formula	symmetry	theory	electron mass within layers [m_e]	electron density of states mass [m_e]	effective density of conduction states at 300 K [per cm³]	distance to the next conduction band [eV]	hole mass [m_e]	hole mass within layers [m_e]
Al2BiGaSe6	C2/c	r2SCAN+rVV10	0.44	1.1	2.9e+19	0.23	2.2	1.9
InS3Sc	Cmc2_1	r2SCAN+rVV10	0.83	2.2	8.4e+19	0.00	0.72	1.5